DFT results

BiIrO4 (P2_1/c) / r2SCAN meta-GGA / cell volume: 303.6 Å³ / number of atoms in the cell: 24 / volume per atom: 12.65 Å³
Zr2Fe3W (R-3m) / HSE06 hybrid DFT / unit-cell volume (hexagonal axes, Z = 3): 296.2 Å³
sulvanite Cu3VS4 (P-43m) / AM05 / unit cell volume: 152.7 Å³ / number of formula units Z: 1
Ni4Sn5Ge3 (P-43m) / r2SCAN+SOC / cell volume (12 atoms): 219.8 Å³
MgYCo4 (F-43m) / BEEF-vdW / unit cell volume (24 atoms): 349.8 Å³
Hf2In5 (P4/mbm) / r2SCAN meta-GGA / unit cell volume (14 atoms): 325.4 Å³
Zn3Sb4O6F6 (I-43m) / HSE06 hybrid DFT / unit cell volume (Z = 2): 553.7 Å³ / volume per atom: 14.57 Å³
trimanganese tetroxide (I4_1/amd) / HSE06 hybrid DFT / unit-cell volume: 314.4 Å³ / number of atoms in the cell: 28 / volume per atom: 11.23 Å³
Fe5Al4Ge (P4/mmm) / MACE-MPA-0 (machine-learned potential) / volume of the unit cell: 116.7 Å³ / number of formula units Z: 1 / volume per atom: 11.67 Å³
SrZrN2 (R-3m) / PET-OMat-S (machine-learned potential) / cell volume (hexagonal axes): 176.9 Å³ / number of formula units Z: 3 / volume per atom: 14.74 Å³
titanium mononitride (P-6m2) / r2SCAN meta-GGA / volume of the conventional unit cell: 19.65 Å³ / number of formula units Z: 1
Ta2Nb2C3 (C2/m) / DFT (PBEsol) / unit cell volume (Z = 2): 171.6 Å³